Calculated properties

rhombohedral ZrSnSe₃ (space group R3̄), start: r²SCAN, carriers: electrons / G₀W₀@r2SCAN, with spin-orbit coupling where it matters, at 300 K / DOS mass of electrons mde from G0W0 quasiparticle bands: 2.41 mₑ